First-principles data

When holes in AgAsO3 in C2/m, monoclinic is calculated with r2SCAN+SOC (remark: The undoped crystal's own electrons and holes change the coefficient by 10 μV/K or more up to 10¹⁹ per cm³ at 900 K, and the second set's often at heavier doping and lower temperature too. Those values, of which some even have their sign reversed, hang on the gap, and on giving electrons and holes the same relaxation time. r2SCAN usually makes a gap too narrow. HSE06 gives these bands a gap of 1.97 eV), the Seebeck coefficient at 600 K and a carrier concentration of 1e+18 cm⁻³ is 703 μV/K, the Seebeck coefficient at 600 K and a carrier concentration of 1e+19 cm⁻³ is 509 μV/K, the Seebeck coefficient at 600 K and a carrier concentration of 1e+20 cm⁻³ is 312 μV/K and the Seebeck coefficient at 600 K and a carrier concentration of 1e+21 cm⁻³ is 128 μV/K.
We ran r2SCAN+rVV10 with HSE06 band edges on a RbLuS2(10-14)/Si2N2O(110) heterostructure and found that its valence band step from Si2N2O to RbLuS2 is 1.07 eV and its conduction band step from Si2N2O to RbLuS2 is -2.35 eV.